DFT results

- ordered CdTe0.8S0.2 (#156): r²SCAN+rVV10 total magnetic moment per atom 0.00 μB per atom